When tetragonal KAg$_2$PSe$_4$ (I-42m, tetragonal) (at the lattice parameters of KAg$_2$PS$_4$) is calculated with r2SCAN, the calculated band gap is 1.03 eV.
When cubic Sc$_{16}$IrZnGa$_6$Al$_8$ (Fm-3m, cubic) is calculated with r2SCAN, the calculated band gap is 0.00 eV.
We ran HSE06 on rhombohedral ThHf$_8$Se$_{18}$ (R-3m, rhombohedral) and found that its calculated band gap is 1.41 eV.
When tetragonal HfRuNiSi$_2$ (I-4m2, tetragonal) is calculated with LDA (VWN), the calculated band gap is 0.00 eV.
When SnGeTe2 (R3m) is calculated with r2SCAN, the calculated band gap is 0.50 eV.
We ran r2SCAN+U+rVV10 on rhombohedral Mn(CO$_3$)$_2$ (manganese(IV) carbonate) (R-3, rhombohedral) and found that its calculated band gap is 2.13 eV.
We ran GW (G0W0 from r2SCAN) on the (010) facet of orthorhombic NiSiSe (Pca2$_1$, orthorhombic) (11.4 Å thick layer) and found that its calculated band gap is 0.92 eV.
When hexagonal BaZnGe (P-6m2, hexagonal) is calculated with HSE06, the calculated band gap is 0.00 eV.